DFT results

| Crystal | Functional | Conduction-band edge of Si above that of Ge [eV] | Valence-band edge of Ge above that of Si [eV] | Computed Eg(Ge) [eV] | Computed Eg(Si) [eV] | measured |
|---|---|---|---|---|---|---|
| Ge/Si interface on Si0.03Ge0.97(110) | HSE06+SOC | -0.443 | 0.587 | 0.711 | 0.855 | the interface of Si with Ge: conduction band offset 0.24 eV (in size, 298 K, n-Ge on p-Si heterojunction, capacitance-voltage), valence band offset 0.2 eV (Ge's edge is the higher, (111) face, thin Ge overlayer on (111) Si, varies with sample preparation, probably not pseudomorphic, photoemission spectroscopy) |